{"formula": "orthorhombic SrCO₃(100) on tetragonal SrAu₂O₄(110), coincidence cell 2", "xc": "r2SCAN+rVV10", "work of separation [J/m2]": 1.11, "minimum distance across the interface d_min [Å]": 2.03, "interface dipole [eV]": -1.08}
{"formula": "Fd-3m LaPt2(110) on Fm-3m CaF2(110)", "xc": "r2SCAN+rVV10", "remark": "this method failed a lab check: work of separation", "work of separation [J/m2]": 0.94}
{"formula": "cubic AlAs(110) on cubic GaN(110)", "xc": "r2SCAN+rVV10", "work of separation [J/m2]": 1.75, "minimum distance across the interface d_min [Å]": 1.85, "interface dipole [eV]": 0.18}
{"formula": "rhombohedral MgTiO₃(011̄2) on orthorhombic Si₂N₂O(110)", "xc": "r2SCAN+rVV10", "work of separation [J/m2]": 3.05, "minimum distance across the interface d_min [Å]": 1.65, "interface dipole [eV]": -1.12}
{"formula": "Bi(0001) on a BP(110) substrate", "xc": "r2SCAN+rVV10", "remark": "this method failed its lab check", "work of separation [J/m2]": 0.62, "metal–substrate work of adhesion W_a (not exceeding 2σ_metal) [J/m2]": 0.62, "equilibrium wetting angle θ_eq [°]": 11}
{"formula": "orthorhombic MgTe₂O₅(110) on tetragonal CuInSe₂(101)", "xc": "r2SCAN+rVV10", "work of separation [J/m2]": 0.542, "minimum distance across the interface d_min [Å]": 2.18, "interface dipole [eV]": -0.546}
{"formula": "Ru(0001) on an YVO₄(110) substrate", "xc": "r2SCAN+rVV10", "remark": "this method failed a lab check: a work of adhesion's change between two substrates", "work of separation [J/m2]": 1.13, "metal–substrate work of adhesion W_a (not exceeding 2σ_metal) [J/m2]": 1.13, "equilibrium wetting angle θ_eq [°]": 131}
{"formula": "cubic ZnSe(100) on monoclinic HfSe₃(001)", "xc": "r2SCAN+rVV10", "work of separation [J/m2]": 0.30, "minimum distance across the interface d_min [Å]": 2.96, "interface dipole [eV]": 0.60}